BaMnO3 [P63mc] by PBE+U -> cell volume V (10 atoms) 143.3 Å³, volume per atom 14.33 Å³
ZrTi2N [Cmmm] by r2SCAN meta-GGA -> volume of the unit cell (Z = 2) 121.1 Å³
YAl3N4 [C2/m] by GGA-PBE -> conventional cell volume (Z = 4) 327.4 Å³
Sc3S [Cmcm] by r2SCAN meta-GGA -> unit-cell volume 320.0 Å³, number of atoms in the cell 16
NaAs2F7 [Pnnm] by r2SCAN+rVV10 -> volume of the unit cell (Z = 2) 290.4 Å³, volume per atom 14.52 Å³
Cu2SnS3 [Cmc2_1] by MS0 -> volume of the conventional unit cell (Z = 4) 481.5 Å³
LiNpO2(PO4) [P-1] by r2SCAN meta-GGA -> unit cell volume 240.5 Å³, number of formula units Z 2
AlB3SbAs3 [R3m] by GGA-PBEsol -> volume of the unit cell (hexagonal axes, Z = 3) 408.5 Å³
Ga2TaSbO8 [Cmmm] by SevenNet-l3i5 (machine-learned potential) -> conventional cell volume (Z = 2) 270.9 Å³, volume per atom 11.29 Å³
K2HCl [P4/mmm] by GGA-PBEsol -> volume of the conventional unit cell (Z = 1) 109.7 Å³
SnBiSbS4 [I-4m2] by optB88-vdW -> cell volume V (Z = 2) 373.8 Å³, volume per atom 26.70 Å³
TiW2 [Cmmm] by GGA-PBE -> unit-cell volume (12 atoms) 193.3 Å³
Zr2CuSi [P4/mbm] by r2SCAN meta-GGA -> cell volume V 563.8 Å³, number of formula units Z 8
Ga4C2SSe [I-4] by GGA-PBEsol -> unit cell volume 267.2 Å³, number of formula units Z 2
Li2PbSb2O7 [I4/mmm] by GGA-PBEsol -> unit cell volume (Z = 2) 287.2 Å³
Ce4IrBr5 [C2/m] by r2SCAN+U -> unit-cell volume 689.8 Å³, number of atoms in the cell 20